Simulation summary

Formula, Space group, Theory, Optical absorption edge at 1 μm⁻¹ (direct transitions only) [eV], Calculated energy difference ΔE (absorption onset minus band gap) [eV], Optical absorption edge at 10 μm⁻¹ (direct transitions only) [eV], "Linear absorption coefficient (direct transitions, 589 nm) [per μm]", Ideal solar conversion efficiency of a 0.5 micron thick PV cell without phonon-assisted absorption [%]
tetragonal At2 Br5 Ca2 Cs3, #139, r2SCAN shifted to the HSE06 gap + spin-orbit coupling, 3.99, 0.11, 4.62, 0.00, 0.1